First-principles data

Task: estimate the r2SCAN+rVV10 result for ScTe₅ [Cmcm, #63].
Answer: unit cell volume (24 atoms) 805.2 Å³

Q: What does HSEsol give for Cl₄Cs₂Pd [C2/m, #12]?
A: The unit cell volume (Z = 2) is 487.3 Å³ and the volume per atom is 34.81 Å³.

Q: What does DFT-PBEsol give for AuInPd₂ [P-3m1, #164]?
A: The unit cell volume (Z = 1) is 66.89 Å³.

Q: What does r2SCAN+D3(BJ)+SOC give for AtBiS [P2₁/m, #11]?
A: The unit cell volume is 218.6 Å³, the number of atoms in the cell is 6 and the volume per atom is 36.44 Å³.

Q: What does r2SCAN+SOC give for SnGe6C [Cm]?
A: The unit cell volume is 335.2 Å³ and the number of atoms in the cell is 16.

Task: estimate the PET-MAD-S 1.6+D3(BJ) (machine-learned potential) result for Cs3Cd2PbF9 [P-3m1].
Answer: unit cell volume (Z = 1) 285.6 Å³

Q: What does DFT-PBEsol give for Hf2CoN [Cmcm]?
A: The unit cell volume (Z = 4) is 216.6 Å³.

Task: estimate the r2SCAN+rVV10 result for Cl₆CuIrRb₂ [P-3m1, #164].
Answer: unit cell volume 243.7 Å³ and number of atoms in the cell 10

Task: estimate the DFT (r2SCAN) result for AsCaLi₃Te [Pmc2₁, #26].
Answer: unit cell volume (12 atoms) 254.0 Å³

Task: estimate the DFT (r2SCAN) result for CuPd₂Sn₂ [P-3m1, #164].
Answer: unit cell volume 91.98 Å³, number of atoms in the cell 5 and volume per atom 18.40 Å³

Q: What does DFT (r2SCAN) give for CsHgSe₃Y [Cmcm, #63]?
A: The unit cell volume is 767.6 Å³ and the number of atoms in the cell is 24.

Task: estimate the SevenNet-l3i5 (machine-learned potential) result for zincblende AlSb.
Answer: unit cell volume (Z = 4) 242.7 Å³